Simulation summary

orthorhombic LaS2, S vacancy, site 4c at 0.39 0.25 0.14 / DD-RSH-CAM / transition level above valence band (+2/0): 0.55 eV / transition level below conduction band (+2/0): 0.86 eV